Simulation summary

* BaLaAgTe2Se [Cmcm]: HSE06+SOC thermopower S (undoped, a direction, 900 K) -123 uV/K, Seebeck coefficient along b at zero doping and T = 900 K 124 uV/K, c-axis Seebeck coefficient α$_c$ (undoped, T = 900 K) -424 uV/K